DFT results

Ti5Be2B4 (Immm)
functional: r2SCAN
volume of the conventional unit cell: 239.6 Å³
number of atoms in the cell: 22

hexagonal diamond Si (P63/mmc)
functional: HSE12
volume of the conventional unit cell (4 atoms): 79.77 Å³

rhombohedral Y3Rh2 (R-3, no. 148)
functional: r2SCAN
volume of the conventional unit cell (hexagonal axes): 1051 Å³
number of formula units Z: 9

Ga3Al2InSb6 (Cm)
functional: PET-OMat-S (machine-learned potential)
volume of the conventional unit cell (Z = 2): 596.8 Å³

tetragonal Lu2SiGeS2 (P-4m2, no. 115)
functional: r2SCAN
volume of the conventional unit cell (6 atoms): 115.5 Å³
volume per atom: 19.26 Å³

orthorhombic Fe2O3 (Cmc21, no. 36)
functional: r²SCAN+U
volume of the conventional unit cell: 318.0 Å³
number of atoms in the cell: 20
volume per atom: 15.90 Å³

trigonal CdSb2O6 (P-31m, no. 162)
functional: r2SCAN
volume of the conventional unit cell (Z = 1): 115.7 Å³
volume per atom: 12.86 Å³

monoclinic Sr4ZnCdAs4 (Cm, no. 8)
functional: PET-OMat-S (machine-learned potential)
volume of the conventional unit cell: 574.0 Å³
number of formula units Z: 2
volume per atom: 28.70 Å³

tetragonal Rb2KNpF8 (I-4m2, no. 119)
functional: r2SCAN
volume of the conventional unit cell: 442.3 Å³
number of atoms in the cell: 24
volume per atom: 18.43 Å³

orthorhombic Cu2SnGeO6 (Pmm2, no. 25)
functional: r²SCAN+D3(BJ)
volume of the conventional unit cell (10 atoms): 118.7 Å³

tetragonal La4Au6CuAgAl8 (I-42m, no. 121)
functional: SevenNet-0 (machine-learned potential)
volume of the conventional unit cell: 831.9 Å³
number of atoms in the cell: 40
volume per atom: 20.80 Å³

cubic Co2NbGa (Fm-3m, no. 225)
functional: r²SCAN+rVV10
volume of the conventional unit cell (Z = 4): 206.1 Å³

tetragonal SnCdS2 (P4mm, no. 99)
functional: rev-vdW-DF2
volume of the conventional unit cell: 97.72 Å³
number of formula units Z: 1
volume per atom: 24.43 Å³

tetragonal HfTiRuNi (P4mm, no. 99)
functional: PBEsol
volume of the conventional unit cell: 59.14 Å³
number of atoms in the cell: 4

triclinic CuGa2O3(OH) (P1, no. 1)
functional: r²SCAN+D4
volume of the conventional unit cell (Z = 1): 93.52 Å³

TaO(AsO4) (P4/n)
functional: r²SCAN+rVV10
volume of the conventional unit cell: 169.8 Å³
number of formula units Z: 2